Calculated properties

Calculations on cadmium diphosphide in Pna21 with r2SCAN+rVV10 yield a unit cell volume of 277.1 Å³, a number of formula units Z of 4 and a volume per atom of 23.09 Å³.
With r²SCAN, we obtain for CrMn3 in Pm-3m a cell volume (4 atoms) of 42.82 Å³ and a volume per atom of 10.71 Å³.
With r²SCAN, we obtain for Zn3In4 in P6/mmm a volume of the conventional unit cell (Z = 1) of 150.6 Å³.
Calculations on LaHf in Pm-3m with PET-MAD-S 1.6 (machine-learned potential) yield a cell volume V (2 atoms) of 56.00 Å³ and a volume per atom of 28.00 Å³.
With PBE, we obtain for tetragonal caesium lead triiodide a cell volume V of 507.9 Å³ and a number of formula units Z of 2.
Calculations on InGaTe2 in R-3m with LDA yield a conventional cell volume (hexagonal axes) of 316.9 Å³ and a number of atoms in the cell of 12.
Calculations on Hf2Co3Al in P63/mmc with PBE yield a cell volume V (Z = 2) of 169.9 Å³.
Calculations on BSb in F-43m with r²SCAN yield a cell volume V of 144.6 Å³, a number of formula units Z of 4 and a volume per atom of 18.07 Å³.
Calculations on Ta5Nb4Rh2 in C2/m with r²SCAN yield a cell volume V (Z = 2) of 378.2 Å³.
With r2SCAN+U, we obtain for Sr2CuTaO6 in Fm-3m a volume of the unit cell of 488.4 Å³, a number of formula units Z of 4 and a volume per atom of 12.21 Å³.
Calculations on Ga2Al3N5 in Imm2 with MS-B86bl yield a cell volume V of 219.1 Å³ and a number of formula units Z of 2.
With r²SCAN, we obtain for NaCl-type neptunium monotelluride a cell volume of 251.4 Å³, a number of atoms in the cell of 8 and a volume per atom of 31.43 Å³.
With r2SCAN+D3(BJ)-ATM, we obtain for RbScS2 in R-3m a unit-cell volume (hexagonal axes) of 288.0 Å³ and a number of atoms in the cell of 12.
Calculations on Ga6Al7Sb13 in R3 with r2SCAN+rVV10 yield a cell volume (hexagonal axes, Z = 3) of 2250 Å³ and a volume per atom of 28.85 Å³.
With r2SCAN+rVV10, we obtain for KTl2Ag3S3 in R-3c a unit-cell volume (hexagonal axes, 54 atoms) of 1285 Å³ and a volume per atom of 23.79 Å³.
With r2SCAN+rVV10, we obtain for Al23O7 in P3m1 a unit cell volume (Z = 1) of 395.4 Å³.
With PET-OMat-S (machine-learned potential), we obtain for C40 tantalum digermanide a conventional cell volume (9 atoms) of 148.2 Å³.
With PBE, we obtain for perovskite praseodymium scandium oxide a volume of the unit cell of 267.8 Å³, a number of formula units Z of 4 and a volume per atom of 13.39 Å³.
With HSE06, we obtain for TaNi2Cu in Pmmm a unit cell volume of 50.40 Å³ and a number of atoms in the cell of 4.
Calculations on NiMo2O6 in P42/mnm with r2SCAN+U yield a unit cell volume of 192.6 Å³ and a number of atoms in the cell of 18.
Calculations on RbBaScH6 in P-6 with r2SCAN+rVV10 yield a conventional cell volume (9 atoms) of 124.1 Å³.
With PBEsol, we obtain for Rb4TeSe in P4/mmm a unit-cell volume of 275.6 Å³ and a number of formula units Z of 1.
Calculations on C20H18F8I2N4O2 in P-1 with r2SCAN+rVV10 yield a conventional cell volume (54 atoms) of 581.6 Å³.
With r2SCAN+rVV10, we obtain for Na6SbP in I41/amd a unit cell volume of 736.3 Å³ and a number of formula units Z of 4.